La3SrTe4 in No. 65 by r2SCAN+rVV10 => volume of the unit cell (Z = 2) 548.5 Å³
VCrAlO7 in No. 1 by r2SCAN+U => volume of the unit cell (Z = 1) 124.4 Å³, volume per atom 12.44 Å³
Hg2ZnTeS2 in Imm2 by r2SCAN meta-GGA => unit cell volume 319.1 Å³, number of formula units Z 2
delta-SnCsI3 by r2SCAN+rVV10 => cell volume V 867.0 Å³, number of atoms in the cell 20